Calculated properties

compound & space group & theory & largest altermagnetic splitting [eV] & mean altermagnetic splitting [eV] & lead of the best altermagnetic order over the best other [meV per magnetic atom] \\
\hline
orthorhombic LaFeO3 & Pnma & r2SCAN+U & 0.09 & 0.012 & 33.1 \\